Calculated properties

DFT (r2SCAN) predicts that ZnIn2SnF6 [#148] (remark: has imaginary modes; without LO-TO splitting) has a highest phonon wavenumber at q = 0 (without LO–TO splitting) of 420 cm⁻¹.